* Ca3Mg2Fe(CO3)6 [P-1]: r²SCAN+U single-crystal elastic constant C24 5.0 GPa, single-crystal elastic constant C25 5.8 GPa, single-crystal elastic constant C26 1.9 GPa, single-crystal elastic constant C34 -2.9 GPa, single-crystal elastic constant C35 -10.7 GPa, single-crystal elastic constant C36 9.6 GPa
* Sc5RhGa4 intermetallic [P4/mmm]: DFT-r2SCAN single-crystal elastic constant C11 114 GPa, single-crystal elastic constant C12 87.8 GPa, single-crystal elastic constant C13 81.0 GPa, single-crystal elastic constant C33 109 GPa, single-crystal elastic constant C44 67.5 GPa, single-crystal elastic constant C66 70.7 GPa